Ti5In4 (I4/mmm) / DFT-r2SCAN / electric field gradient (EFG) V$_{zz}$ at indium nuclei -7.82 ×10²¹ V/m² / In quadrupolar asymmetry parameter η$_Q$ 0.04 / absolute value of eQV_zz/h at the indium nucleus 146 MHz / highest-frequency In NQR line 24.3 MHz
Ni2RhPt (I4/mmm) / DFT-r2SCAN / first-neighbor distance r(Ni–Pt) 2.60 Å / first-neighbor distance r(Ni–Rh) 2.60 Å
Sr$_2$Pt (#12) / r2SCAN+rVV10 / DOS at E$_F$ with SOC 0.45 per eV per atom
AlGaN$_2$(000-1)–Zr$_3$Cu$_4$Si$_2$ interface / r2SCAN with HSE06 band edges (remark: this method failed its lab check) / Schottky barrier height for electrons 2.74 eV / Schottky barrier height for holes 1.45 eV